First-principles data

CrNbO4 (I4_1md, #109) | r2SCAN+U shifted to the HSE06 gap | direct absorption onset at α = 1 μm⁻¹ 3.81 eV | calculated optical absorption onset relative to E_g 0.23 eV | direct absorption onset at α = 10 μm⁻¹ 4.00 eV | direct optical absorption coefficient α at λ = 589 nm 0.00 per μm | limiting efficiency of a 0.5-micrometre-thick solar cell based on the direct absorption spectrum 0.3 %